First-principles data

## CrVO₃ (#1)
HSE results
computed band gap Eg: 2.5 eV

## Heusler ScPt₂In
GGA-PBEsol results
frequency of the lowest Γ-point optical mode (negative values denote imaginary frequencies): 65.64 cm⁻¹